Compound & Symmetry & System & Functional & Result \\
\hline
Bi2Te2.267Se0.733 & R-3m & configurationally random alloy & r²SCAN+rVV10 & mean nearest-neighbour Bi–Te distance 3.14 Å; mean nearest-neighbour Bi–Se distance 3.01 Å \\
In0.883Ga0.117N & P63mc & random alloy & r²SCAN & mean nearest-neighbour In–N distance 2.16 Å; mean nearest-neighbour Ga–N distance 1.99 Å \\
CdxGe1−xSe (x = 0.932) & P63mc & configurationally random alloy & r²SCAN+rVV10 & mean nearest-neighbour Cd–Se distance 2.64 Å; mean nearest-neighbour Ge–Se distance 2.70 Å \\
HfxNp1−xN (x = 0.733) & Fm-3m & configurationally random alloy & r²SCAN & mean nearest-neighbour Hf–N distance 2.29 Å; mean nearest-neighbour Np–N distance 2.40 Å \\
CoNiMnGa & Fm-3m & random alloy & r²SCAN & mean nearest-neighbour Co–Mn distance 2.47 Å; mean nearest-neighbour Co–Ga distance 2.47 Å; mean nearest-neighbour Ni–Mn distance 2.49 Å; mean nearest-neighbour Ni–Ga distance 2.49 Å \\
AsSbTe3 & R-3m & configurationally random alloy & r²SCAN+rVV10 & mean nearest-neighbour As–Te distance 2.96 Å; mean nearest-neighbour Sb–Te distance 3.07 Å \\
Ni3Ge0.5Sn0.5 & Pm-3m & configurationally random alloy & r²SCAN & mean nearest-neighbour Ni–Ge distance 2.52 Å; mean nearest-neighbour Ni–Sn distance 2.59 Å \\